First-principles data

NbGe2 (P6422, No. 181); DFT-r2SCAN; states at the Fermi level per eV per atom of its element (Nb 4d) 0.99; states at the Fermi level per eV per atom of its element (Ge 4s) 0.033; states at the Fermi level per eV per atom of its element (Ge 4p) 0.16
Ag5BiSe5 (C2/m, No. 12); DFT-HSE06; calculated band gap 0.0 eV
RbCaSb (P4/nmm); r²SCAN+rVV10; energy of formation -1.0 eV/atom
Sr3Ag3Al8 (Immm, No. 71); DFT-r2SCAN; states at the Fermi level per eV per atom of its element (Sr 4d) 0.43; states at the Fermi level per eV per atom of its element (Ag 4d) 0.044; states at the Fermi level per eV per atom of its element (Al 3p) 0.29
O1-NiO2 (P-3m1, No. 164), uniaxial [1-100] strain of -0.8%; rVV10 (remark: doubtful: it relaxed to a cell whose proportions differ from the given one's by over 8%); lowest optical phonon at the zone centre (negative if imaginary) 470.2 cm⁻¹
SrTiPd2 (P4/mmm); DFT-r2SCAN; elastic constant (C11) 125 GPa; elastic constant (C12) 71.8 GPa; elastic constant (C13) 57.1 GPa; elastic constant (C33) 146 GPa; elastic constant (C44) 27.8 GPa; elastic constant (C66) 36.1 GPa
LaFeTeO6 (P-31c, No. 163); r²SCAN+U and HSE06; highest polar longitudinal frequency 723 cm-1
HfMnIr2 (Fm-3m, No. 225); DFT-r2SCAN; net moment 1.2 μB/atom
Ba3ScIn4 (P4/mmm, No. 123); DFT-r2SCAN; shear modulus 16.0 GPa; Young's modulus 41.3 GPa; Poisson ratio 0.29; density 5.69 g/cm³; hydrostatic bulk modulus 31.8 GPa; universal anisotropy index 3.1
CaMg8Cu4 (I4/mmm, No. 139); DFT-r2SCAN; electrons per atom (filled shells, Cu 3d) 9.8; band centre from the Fermi level (filled shells, Cu 3d) -3.07 eV
Mo5CoRh6 (Immm, No. 71); DFT-r2SCAN; states at the Fermi level 0.64 per eV per atom
BeP2 (C2/c); strained cells' levels (r²SCAN, without spin-orbit coupling); holes' deformation potential 3.0 eV
CaSc4Au5 (P4/mmm, No. 123); DFT-r2SCAN; bulk modulus 99 GPa
ZrOTe (P4/nmm, No. 129); r²SCAN+D3(BJ); volume 20 Å³/atom
NiPt2F8 (C2/m); r²SCAN+U; elastic constant (C44) 10.3 GPa; elastic constant (C55) 12.7 GPa; elastic constant (C66) 20.1 GPa; elastic constant (C15) -20.4 GPa; elastic constant (C25) 1.7 GPa; elastic constant (C35) -8.6 GPa
MnInCrO4 (Imma, No. 74), 300 K; r²SCAN+U; lattice thermal conductivity (a) 23 W/(m K); lattice thermal conductivity (b) 22 W/(m K); lattice thermal conductivity (c) 21 W/(m K)
YNbRh2Sb2 (Pmn21); DFT-r2SCAN (remark: signs depend on the cell's orientation); piezoelectric strain coefficient (d15) 3.7 pC/N; piezoelectric strain coefficient (d24) -0.4 pC/N; piezoelectric strain coefficient (d31) 1.9 pC/N; piezoelectric strain coefficient (d32) -1.3 pC/N; piezoelectric strain coefficient (d33) 0.6 pC/N
ScRhZn4 (F-43m); DFT-r2SCAN; energy of formation -0.5 eV/atom
Y5Sc5Sn6 (Amm2, No. 38); DFT-r2SCAN; resistivity times mean free path along worst axis 53.5 ×10⁻¹⁶ Ω m²; spin polarisation of current 52 %
SrCaAl4Pt2Pb2 (Amm2, No. 38); DFT-r2SCAN; density of states within about 0.4 eV of the Fermi level 0.320 states/eV per atom; highest zone-centre vibration of the computed cell 349.0 cm⁻¹; energy of mixing from SrAl2PtPb and CaAl2PtPb in the I4mm structure 4.542 meV/atom
rhombohedral Ga2O3(10-11) with an YAlO3(110) overlayer, fit 2; r²SCAN+rVV10; work of separation 2.63 J/m²; shortest distance across 1.84 Å; interface dipole -0.988 eV
Ca3Pd4Ge2 (C2/m, No. 12); DFT-r2SCAN; states at the Fermi level 0.37 per eV per atom
Ba15MnO4F24 (Cm, No. 8); PBE0; calculated band gap 5.2 eV
bixbyite In2O3, Ga_{i} migration, 3+ charge state; DFT-r2SCAN (remark: this method missed its lab check); migration barrier (in all three dimensions) 1.01 eV
wurtzite CuH; GW (G0W0@PBEsol); calculated band gap 1.0 eV
YTlS2 (R-3m, No. 166), lattice parameters set to YTlSe2 values; DFT-r2SCAN; mean distance to the nearest neighbour 2.965 Å; mean distance from the S site to its 3 nearest neighbours 2.819 Å
CsHS2O7 (P-1); DFT-r2SCAN; electron density of states mass 0.59 m_e; effective density of conduction states at 300 K 1.1e+19 per cm³; distance to the next conduction band 1.07 eV; hole mass 14 m_e; hole density of states mass 13 m_e; effective density of valence states at 300 K 1.1e+21 per cm³
AgMgCrF6 (P-31c, No. 163); r²SCAN+U shifted to the HSE06 gap; refractive index at 589 nm (across c) 1.53; refractive index at 589 nm (along c) 1.52
Ac3BiSn4O14 (R-3m, No. 166); DFT-HSE06; calculated band gap 4.1 eV
RbAuBr4 (P21/c), O on Br's site, site 4e at 0.46 0.7 0.33; r²SCAN+rVV10 with HSE06 band edges; unpaired electrons (charge +1) 0.00; unpaired electrons (charge 0) 1; unpaired electrons (charge -1) 0.00
MoNi5Al4 (P4/mmm, No. 123); DFT-r2SCAN; lattice constant a 2.785 Å; lattice constant c 15.38 Å; density 6.923 g/cm³; mean distance to the nearest neighbour 2.478 Å; shortest distance from Ni to its first shell of neighbours 2.450 Å; longest distance from Ni to its first shell of neighbours 2.979 Å
Ba5Ag2 (C2/c, No. 15); DFT-r2SCAN; volume 48 Å³/atom